Computed values

compound	space group	method	result
RbCoRhCl6	C2	r2SCAN+U+rVV10	hole effective mass mh* at 6° from [100] 4.5 mₑ; effective hole mass parallel to b 6.5 mₑ; hole eff. mass (6° from ab-plane normal) 12 mₑ
TlTiHF6	P1	r²SCAN	[111] hole mass 1.4 mₑ; effective mass of holes in a direction inclined at 21° to [1−1−1] 1.8 mₑ; effective mass of holes in a direction inclined at 2° to [01−1] 7.8 mₑ
AcCoPaO5	C2/c	r2SCAN+U	effective hole mass parallel to b 6.7 mₑ; effective mass of holes in a direction inclined at 11° to [101] 11 mₑ; effective mass of holes in a direction inclined at 5° to [10−1] 14 mₑ
AuPCl4	P21/c	r2SCAN+rVV10	valence-band hole effective mass at an angle of 4° to c 0.31 mₑ; effective hole mass parallel to b 3.8 mₑ; mh at 4° to the (100) plane normal 5.4 mₑ
Bi2FeTiO6	C2/c	r2SCAN+U	effective hole mass parallel to b 9.5 mₑ; hole effective mass mh* at 6° from [100] 43 mₑ
C11H9N3O2S	P2_1	r2SCAN+rVV10	effective mass of holes in a direction inclined at 32° to [10−1] 1.5 mₑ; effective mass of holes in a direction inclined at 19° to [101] 5.1 mₑ; effective hole mass parallel to b 23 mₑ
orthorhombic YCoO3	-	r2SCAN+U	hole effective mass along the a axis 4.9 mₑ; effective hole mass parallel to b 5.7 mₑ; effective mass of holes in the c direction 9.0 mₑ
K5GaSn2	P2_1/m	r²SCAN	effective hole mass parallel to b 1.5 mₑ; valence-band hole effective mass at an angle of 14° to c 2.1 mₑ; mh at 14° to the (100) plane normal 3.4 mₑ
Cs3CaF7	Cm	r²SCAN	mh at 10° to the (100) plane normal 23 mₑ; effective hole mass parallel to b 29 mₑ
Zn2InGaO5	P6_3/mmc	r²SCAN	valence-band hole effective mass within the ab plane 2.0 mₑ; effective mass of holes in the c direction 37 mₑ
Sr4Rh2ZrO9	P321	r²SCAN	effective mass of holes in the c direction 9.6 mₑ
Na2Hf(OH)6	R-3	r2SCAN+rVV10	valence-band hole effective mass within the ab plane 9.3 mₑ; effective mass of holes in the c direction 9.5 mₑ
AuI3	P-1	r2SCAN+rVV10	effective mass of holes in a direction inclined at 23° to [1−11] 0.18 mₑ; effective mass of holes in a direction inclined at 19° to [1−1−1] 0.92 mₑ
AgMgAlF6	P-31c	r²SCAN	valence-band hole effective mass within the ab plane 8.1 mₑ; effective mass of holes in the c direction 4.2 mₑ
Cs2BiInBr6	P2_1/c	r2SCAN+rVV10	hole effective mass perpendicular to the ab plane 0.15 mₑ; hole effective mass along the a axis 0.20 mₑ; effective hole mass parallel to b 0.20 mₑ
alpha-ADN ((NH4)(N3O4))	-	r2SCAN+rVV10	effective mass of holes in a direction inclined at 7° to [10−1] 8.3 mₑ; effective mass of holes in a direction inclined at 7° to [101] 13 mₑ; effective hole mass parallel to b 14 mₑ
NiGeSe3	C2/m	r2SCAN+rVV10	hole eff. mass (18° from ab-plane normal) 1.1 mₑ; hole effective mass mh* at 18° from [100] 1.5 mₑ; effective hole mass parallel to b 2.3 mₑ
Cs2TiI2Cl4	I4/mmm	r2SCAN+rVV10	valence-band hole effective mass within the ab plane 2.0 mₑ; effective mass of holes in the c direction 1.0 mₑ
Cu2ZnGeSe4	I-4	r²SCAN	valence-band hole effective mass within the ab plane 0.66 mₑ; effective mass of holes in the c direction 0.52 mₑ
KTlCl4	I4_1/a	r2SCAN+rVV10	valence-band hole effective mass within the ab plane 4.4 mₑ; effective mass of holes in the c direction 33 mₑ
LaZnGeBr	R-3m	r2SCAN+rVV10	valence-band hole effective mass within the ab plane 1.1 mₑ; effective mass of holes in the c direction 22 mₑ
HgCdO2	R-3m	r²SCAN	valence-band hole effective mass within the ab plane 1.5 mₑ; effective mass of holes in the c direction 0.95 mₑ
Fe2Ge3	P-4c2	r²SCAN	valence-band hole effective mass within the ab plane 1.2 mₑ; effective mass of holes in the c direction 2.9 mₑ
Cs2CdZrS4	Fddd	r2SCAN+rVV10	hole effective mass along the a axis 1.7 mₑ; effective hole mass parallel to b 5.5 mₑ; effective mass of holes in the c direction 15 mₑ
Ba2Mn2O5	Pbam	r2SCAN+U	hole effective mass along the a axis 2.1 mₑ; effective mass of holes in the c direction 4.2 mₑ; effective hole mass parallel to b 4.3 mₑ
Na2C2	I4_1/acd	r²SCAN	valence-band hole effective mass within the ab plane 3.7 mₑ; effective mass of holes in the c direction 8.3 mₑ
Ag6Ge2O7	P21	r²SCAN	effective hole mass parallel to b 5.4 mₑ; mh at 2° to the (100) plane normal 6.1 mₑ; valence-band hole effective mass at an angle of 2° to c 30 mₑ
C13H8AgF3N2O3S2	P-1	r2SCAN+rVV10	effective mass of holes in a direction inclined at 12° to [110] 20 mₑ
Rb3Ge2TaO8	P-3m1	r²SCAN	valence-band hole effective mass within the ab plane 4.7 mₑ; effective mass of holes in the c direction 3.0 mₑ
KCaP	P4/nmm	r2SCAN+rVV10	valence-band hole effective mass within the ab plane 3.3 mₑ; effective mass of holes in the c direction 2.9 mₑ
Bi2CuNbO6	P2_1/c	r²SCAN	effective hole mass parallel to b 1.1 mₑ; hole effective mass mh* at 14° from [100] 1.4 mₑ; hole eff. mass (14° from ab-plane normal) 2.6 mₑ
CeGdO2Te	I4mm	r²SCAN	valence-band hole effective mass within the ab plane 43 mₑ; effective mass of holes in the c direction 14 mₑ